Computed values

Within r²SCAN+rVV10, tetragonal LaOBr (001) on tetragonal Ca₂ZnN₂ (001) is found to have a work of separation (WoS) of 0.31 J/m2, a smallest cross-interface atomic separation of 3.29 Å and an interface dipole potential of 0.98 eV.
Within r²SCAN+rVV10, C₄H₂₀N₄O₆P₂Zn [P2₁/c, no. 14] is found to have an energy above the convex hull of 129 meV atom⁻¹, a cohesion energy of 4.00 eV/atom and a crystallographic density Dx of 1.96 g cm⁻³.
BaPdO3 [P63cm] was studied in r2SCAN, where its max. phonon frequency equals 618 cm^-1, its highest zone-center longitudinal optical phonon frequency equals 617 cm^-1, its mean vibrational frequency equals 323 cm^-1, its ΘD from the first moment of the phonon DOS equals 619 K, its widest phononic band gap equals 29 cm^-1 and its energy of zero-point lattice vibrations equals 60.0 meV atom⁻¹.
Within r²SCAN+rVV10 shifted to the HSE06 gap, AgCd₃Cl₈ [C2/m, no. 12] is found to have a n∞ of 2.10, a clamped-ion dielectric permittivity ε(∞) of 4.40, a real part of the complex refractive index at 589 nm of 1.83, a zero-frequency electronic birefringence Δn(0) of 0.216, a 589 nm birefringence of 0.265 and a direct absorption onset at α = 1 μm⁻¹ of 1.38 eV.
Within r2SCAN, La6MgSi2 [Immm] is found to have a volume magnetization μ0M of 0.033 T and a degree of spin polarisation at the Fermi energy of -3 %.
Within r²SCAN+rVV10, FrOsCl₆ [C2/c, no. 15] is found to have a largest magnetic moment from the spin density integrated over an atomic sphere of 1.62 μ_B and an energy difference E_non-AM − EAM between the most stable non-altermagnetic and altermagnetic orders of -9.7 meV per magnetic atom.
the TiMoC₂(10-10) surface [R-3m, no. 166] (t_film = 5.3 Å) was studied in r²SCAN+rVV10 (remark: doubtful: it includes the strain energy of another functional's geometry), where its surface formation energy equals 3.55 J/m2.
Within r2SCAN, Pb₅HgSeTe₅ [P3m1, no. 156] is found to have an enthalpy of formation of -0.43 eV/atom.
Within r²SCAN+rVV10 with HSE06 band edges, tetragonal SnO₂ (100) on a tetragonal Zn₃P₂ (100) substrate is found to have a band offset VBM(SnO₂) − VBM(Zn₃P₂) of -3.05 eV and a band offset CBM(SnO₂) − CBM(Zn₃P₂) of -1.37 eV.
Within r²SCAN + spin-orbit coupling, conduction-band electrons in Bi₂WO₄(TeO₃)₂ [C2/c, no. 15] is found to have a thermopower at room temperature for a doping level of 1e+18 cm⁻³ of -594 uV/K, a thermopower at room temperature for a doping level of 1e+19 cm⁻³ of -396 uV/K and a thermopower at room temperature for a doping level of 1e+20 cm⁻³ of -204 uV/K.
Ca₃Ga₂Ge₂ [Immm, no. 71] was studied in r2SCAN, where its electric field gradient (EFG) Vzz at gallium nuclei equals -3.04 ×10²¹ V/m², its asymmetry parameter η of the Ga EFG tensor equals 0.50, its size of the Ga NMR quadrupolar coupling CQ equals 12.6 MHz, its frequency of the uppermost Ga NQR line equals 6.53 MHz, its electric field gradient (EFG) Vzz at germanium nuclei equals -3.96 ×10²¹ V/m² and its asymmetry parameter η of the Ge EFG tensor equals 0.49.
Within HSE06, a neutral Ge-site vacancy (VGe) in Sr₃GeSe₄ [Pmn2₁, no. 31] (32 atoms/cell) (remark: doubtful: the cell, or its vacuum, may be too small for this result) is found to have a theoretical maximum bandgap in the neighbourhood of the Fermi energy of 1.072 eV and a theoretical E_gap (HOMO-LUMO) of 1.072 eV.
GaRhMoO₆ [P4₂nm, no. 102] was studied in r2SCAN, where its elastic tensor component C11 equals 287 GPa, its elastic tensor component C12 equals 230 GPa, its elastic tensor component C13 equals 170 GPa, its elastic tensor component C33 equals 343 GPa, its elastic tensor component C44 equals 94.3 GPa and its elastic tensor component C66 equals 216 GPa.
Within r2SCAN, 57R-silicon carbide is found to have a cohesion energy of 6.44 eV/atom and a crystallographic density Dx of 3.22 g cm⁻³. In experiments on SiC (phase not stated), the cohesive energy is 1227 kJ/mol (0 K) and the density is 3200 kg/m³ (filament).
botallackite (copper oxychloride) was studied in r²SCAN+rVV10, where its rms displacement u_rms of H along [100] at T = 298 K equals 0.186 Å, its root-mean-square displacement of hydrogen atoms along b at 298 K equals 0.177 Å, its root-mean-square displacement of hydrogen along the c axis at 298 K equals 0.129 Å, its rms displacement u_rms of Cl along [100] at T = 298 K equals 0.152 Å, its root-mean-square displacement of chlorine atoms along b at 298 K equals 0.129 Å and its root-mean-square displacement of chlorine along the c axis at 298 K equals 0.107 Å.
Within r2SCAN, a neutral Au-on-Zr antisite defect (AuZr) (13-fold site) in Zr₆AuSn₂ [P31m, no. 157] (27 atoms per supercell, pure elements as reference) is found to have an E_f of 1.40 eV.
Within HSE06, GaAlN₂ [P3m1, no. 156] is found to have a theoretical band-gap energy of 4.25 eV.
Ag2TiS3 [Cmc21] was studied in GW (G0W0 from r²SCAN), where its theoretical smallest direct gap equals 1.526 eV.
Within r2SCAN, Rb4PaNp3O12 [C2/m] is found to have a volume magnetization μ0M of 0.071 T.
Within r²SCAN + spin-orbit coupling, Pt₅GaP [P4/mmm, no. 123] (remark: The undoped crystal's own electrons and holes change the coefficient by 10 μV/K or more up to 10²⁰ per cm³ at 300 K, up to 10²¹ at 600 K and up to 10²¹ at 900 K, and the second set's often at heavier doping and lower temperature too. Those values, of which some even have their sign reversed, hang on the overlap, and on giving electrons and holes the same relaxation time. r2SCAN can close a real gap. HSE06 gives these bands no gap) is found to have an intrinsic conductivity per unit relaxation time (σ/τ) at room temperature of 150 ×10¹⁸ per Ω m s, an intrinsic conductivity per unit relaxation time (σ/τ) at T = 600 K of 160 ×10¹⁸ per Ω m s and an intrinsic conductivity per unit relaxation time (σ/τ) at T = 900 K of 160 ×10¹⁸ per Ω m s.
Within r²SCAN+rVV10 with HSE06 band edges, orthorhombic perovskite NaMgF₃ (101) on a C-type Lu₂O₃ (100) substrate is found to have a band offset VBM(NaMgF₃) − VBM(Lu₂O₃) of -3.88 eV and a band offset CBM(NaMgF₃) − CBM(Lu₂O₃) of 0.01 eV.
MoTlOCl₄ [C2, no. 5] was studied in mBEEF (remark: doubtful: it includes the strain energy of another functional's geometry), where its enthalpy of formation equals -1.34 eV/atom.
Within r2SCAN, GaTi2S4 [Fd-3m] is found to have an electric field gradient (EFG) Vzz at gallium nuclei of 0.55 ×10²¹ V/m², an asymmetry parameter η of the Ga EFG tensor of 0.00, a size of the Ga NMR quadrupolar coupling CQ of 2.29 MHz, a frequency of the uppermost Ga NQR line of 1.14 MHz, an electric field gradient (EFG) Vzz at titanium nuclei of -1.86 ×10²¹ V/m² and an asymmetry parameter η of the Ti EFG tensor of 0.26.
Within r2SCAN, interstitial S in IrPt2 [P-3m1] is found to have a binding energy of a single interstitial S atom of -2.12 eV, an excess volume of the cell with one added S atom over the pristine cell of 22.1 Å3 and a ΔM_tot of the cell on adding one S atom of 0.00 μ_B.